First-principles data

1. trigonal Zn4MgS5 in #156: r²SCAN+rVV10 unit cell volume (20 atoms) 399.4 Å³, volume per atom 19.97 Å³
2. tetragonal Al4Cu5 in #139: PBEsol cell volume V (Z = 2) 231.9 Å³
3. monoclinic Al11FeCa in #12: r2SCAN conventional cell volume (Z = 2) 433.7 Å³, volume per atom 16.68 Å³
4. Li3Bi in Immm: PBEsol unit cell volume 146.7 Å³, number of formula units Z 2
5. tetragonal Pb2CsBr5 in #140: r²SCAN0 unit cell volume 1127 Å³, number of atoms in the cell 32
6. hexagonal Ga2SbI in #187: LDA unit-cell volume (8 atoms) 254.2 Å³
7. ZnTe: PBEsol cell volume V (Z = 4) 223.0 Å³
8. SnN2 in Pa-3: PET-OMAD-S (machine-learned potential) unit cell volume (Z = 4) 131.1 Å³
9. orthorhombic Ga6VTi5 in #71: PBEsol unit cell volume (24 atoms) 355.5 Å³
10. tetragonal CdPd2Mg in #139: r2SCAN cell volume V (8 atoms) 130.6 Å³
11. rhombohedral NaCsH2 in #160: r2SCAN unit cell volume (hexagonal axes) 263.6 Å³, number of atoms in the cell 12, volume per atom 21.96 Å³
12. rhombohedral NaBrCl2 in #166: PBEsol unit-cell volume (hexagonal axes, 12 atoms) 307.6 Å³
13. rhombohedral InCdHg4Sr2 in #166: PBE unit-cell volume (hexagonal axes, Z = 3) 667.9 Å³
14. Mg2ScPaS6 in R3: r2SCAN unit cell volume (hexagonal axes) 660.3 Å³, number of formula units Z 3
15. tetragonal Ga3Zn4AgY2 in #115: r2SCAN cell volume (Z = 1) 182.5 Å³
16. cubic perovskite CsCaF3 in Pm-3m: HSE06 volume of the unit cell (Z = 1) 93.95 Å³, volume per atom 18.79 Å³
17. grossite Al4CaO7: r2SCAN unit cell volume 596.2 Å³, number of atoms in the cell 48, volume per atom 12.42 Å³
18. orthorhombic NiYB2 in #38: PBEsol unit cell volume (Z = 2) 106.4 Å³
19. HfTiO4 in I-4m2: SevenNet-l3i5 (machine-learned potential) unit-cell volume 155.5 Å³, number of atoms in the cell 12
20. monoclinic Ge4(CO3)Cl6·H2O in #11: r²SCAN+rVV10 volume of the conventional unit cell 597.4 Å³, number of formula units Z 2
21. AlNb2C MAX phase: AM05 cell volume 114.2 Å³, number of formula units Z 2, volume per atom 14.27 Å³
22. tetragonal YCuGeS4 in #82: PBEsol unit cell volume (14 atoms) 284.7 Å³
23. monoclinic Zn10Pd3 in #8: r2SCAN unit cell volume 737.4 Å³, number of formula units Z 4, volume per atom 14.18 Å³
24. KLi2Br3 in Immm: r²SCAN+rVV10 unit cell volume (12 atoms) 308.5 Å³
25. Hg4ZnS4Te in Imm2: LDA cell volume V 501.1 Å³, number of formula units Z 2
26. perovskite MgKF3 in #221: PBE volume of the unit cell (5 atoms) 66.25 Å³
27. monoclinic TaTiSi4 in #12: MACE-MPA-0 (machine-learned potential) unit-cell volume (Z = 4) 347.1 Å³, volume per atom 14.46 Å³
28. tetragonal Zn2TiSi in #123: optB88-vdW volume of the unit cell (Z = 1) 57.75 Å³
29. trigonal Ni2IrV2Si4 in #156: SCAN conventional cell volume 126.6 Å³, number of formula units Z 1
30. tetragonal La2Cu2O2SSe in #99: r2SCAN cell volume V (Z = 1) 140.0 Å³
31. tetragonal CoMnGe4 in #87: r2SCAN unit-cell volume 362.9 Å³, number of formula units Z 4, volume per atom 15.12 Å³
32. Na2Au8InAl7 in I222: r2SCAN cell volume 1518 Å³, number of formula units Z 4